r2SCAN+rVV10 gives triclinic C22H16N2O12 (P-1) an energy above hull (E_hull) of 184 meV per atom, a cohesive energy per atom of 5.31 eV per atom and a density ρ of 1.75 g/cm^3.

r2SCAN+rVV10 gives tetragonal CdBa2Te2F2 (P-4m2) an energy above hull (E_hull) of 0.0 meV per atom, a cohesive energy per atom of 4.39 eV per atom, a density ρ of 5.77 g/cm^3 and a formation energy E_f calculated with spin–orbit coupling (SOC) of -2.587 eV per atom.

r2SCAN+U predicts that triclinic Mn4CaO8 (P-1) has an energy above hull (E_hull) of 43 meV per atom and a density ρ of 3.91 g/cm^3.

r2SCAN+rVV10 gives monoclinic TaKS4 (C2/c) an energy above hull (E_hull) of 49 meV per atom, a cohesive energy per atom of 4.66 eV per atom, a density ρ of 3.75 g/cm^3 and a formation energy E_f calculated with spin–orbit coupling (SOC) of -1.059 eV per atom.

r2SCAN+U+rVV10 predicts that triclinic C12H16I3KMnO15 (P1) has an energy above hull (E_hull) of 160 meV per atom, a density ρ of 2.59 g/cm^3 and a formation energy E_f calculated with spin–orbit coupling (SOC) of -0.823 eV per atom.

DFT-r2SCAN predicts that tetragonal EuK2P4O12 (I-4) has an energy above hull (E_hull) of 3 meV per atom, a cohesive energy per atom of 5.29 eV per atom and a density ρ of 3.24 g/cm^3.

r2SCAN+rVV10 predicts that triclinic Bi7La2O14 (P1) has an energy above hull (E_hull) of 69 meV per atom, a cohesive energy per atom of 4.68 eV per atom, a density ρ of 8.23 g/cm^3 and a formation energy E_f calculated with spin–orbit coupling (SOC) of -1.685 eV per atom.

DFT-r2SCAN predicts that RaY2PdO5 (P4/mbm) has an energy above hull (E_hull) of 3 meV per atom, a cohesive energy per atom of 6.02 eV per atom, a density ρ of 7.69 g/cm^3 and a formation energy E_f calculated with spin–orbit coupling (SOC) of -2.911 eV per atom.

r2SCAN+U predicts that Sr2FeMoO6 (P21/c) has an energy above hull (E_hull) of 0.0 meV per atom and a density ρ of 5.69 g/cm^3. As measured, Sr2FeMoO6 (double perovskite, P4/mmm) has a density of 5714 kg/m³.

r2SCAN+rVV10 gives Li3TaSeS3 (R3m) an energy above hull (E_hull) of 87 meV per atom, a cohesive energy per atom of 4.39 eV per atom, a density ρ of 2.84 g/cm^3 and a formation energy E_f calculated with spin–orbit coupling (SOC) of -1.252 eV per atom.

r2SCAN+rVV10 gives chalcopyrite InLiTe2 an energy above hull (E_hull) of 0.0 meV per atom, a cohesive energy per atom of 3.07 eV per atom, a density ρ of 4.79 g/cm^3 and a formation energy E_f calculated with spin–orbit coupling (SOC) of -0.741 eV per atom. Measurements on it find a density of 4.87 g/cm³ (tetragonal).

r2SCAN+rVV10 predicts that cubic Rb2SeCl6 (Fm-3m) has an energy above hull (E_hull) of 0.0 meV per atom, a cohesive energy per atom of 2.77 eV per atom and a density ρ of 3.15 g/cm^3. When it is measured, the density is 3.07 g/cm³ (cubic I1_1).

r2SCAN+U predicts that triclinic Ti2MgO4 (P1) has an energy above hull (E_hull) of 32 meV per atom and a density ρ of 3.92 g/cm^3. Measurements on Ti2MgO4 (spinel, Fd-3m) find a density of 4.05 g/cm³ (pycnometry).

r2SCAN+rVV10 gives Ba6P2NF3 (C2/m) an energy above hull (E_hull) of 88 meV per atom, a cohesive energy per atom of 4.50 eV per atom and a density ρ of 4.77 g/cm^3.

r2SCAN+rVV10 predicts that rhombohedral PbK2GeBr6 (R3) has an energy above hull (E_hull) of 51 meV per atom, a cohesive energy per atom of 3.05 eV per atom, a density ρ of 4.03 g/cm^3 and a formation energy E_f calculated with spin–orbit coupling (SOC) of -1.228 eV per atom.

r2SCAN+rVV10 predicts that rhombohedral Cs2ZrB2O6 (R-3m) has an energy above hull (E_hull) of 0.0 meV per atom, a cohesive energy per atom of 6.23 eV per atom and a density ρ of 4.67 g/cm^3.

r2SCAN+rVV10 gives orthorhombic HfGeS3 (Pnma) an energy above hull (E_hull) of 5 meV per atom, a cohesive energy per atom of 5.19 eV per atom, a density ρ of 5.02 g/cm^3 and a formation energy E_f calculated with spin–orbit coupling (SOC) of -1.196 eV per atom.

r2SCAN+U predicts that triclinic TiV5P6O24 (P1) has an energy above hull (E_hull) of 32 meV per atom and a density ρ of 3.34 g/cm^3.

r2SCAN+rVV10 gives monoclinic YPm2Na3Se6 (C2/m) (remark: 4f levels left out) an energy above hull (E_hull) of 2 meV per atom and a density ρ of 4.90 g/cm^3.

r2SCAN+rVV10 gives trigonal HoCaNaBr6 (P-31c) (remark: 4f levels left out) an energy above hull (E_hull) of 0.0 meV per atom and a density ρ of 4.13 g/cm^3.

DFT-r2SCAN predicts that orthorhombic V4Y3SmO16 (C222) has an energy above hull (E_hull) of 1 meV per atom and a density ρ of 4.50 g/cm^3.

r2SCAN+rVV10 predicts that CsScNpSe5 (Cmcm) has an energy above hull (E_hull) of 0.0 meV per atom, a cohesive energy per atom of 4.53 eV per atom, a density ρ of 5.88 g/cm^3 and a formation energy E_f calculated with spin–orbit coupling (SOC) of -1.593 eV per atom.

r2SCAN+rVV10 gives C7H9AuN4S2 (P-1) an energy above hull (E_hull) of 226 meV per atom, a cohesive energy per atom of 4.52 eV per atom, a density ρ of 2.50 g/cm^3 and a formation energy E_f calculated with spin–orbit coupling (SOC) of 0.011 eV per atom.

DFT-r2SCAN gives triclinic Fe3Ca3N5 (P-1) an energy above hull (E_hull) of 0.0 meV per atom, a cohesive energy per atom of 4.75 eV per atom and a density ρ of 4.07 g/cm^3.